InAl$_2$B$_2$As$_5$ (space group Cm) by PBEsol+D3(BJ) (remark: doubtful: it includes the strain energy of another functional's geometry) => energy of mixing from Al3B2As5 and In3B2As5 in the Imm2 structure 4.227 meV/atom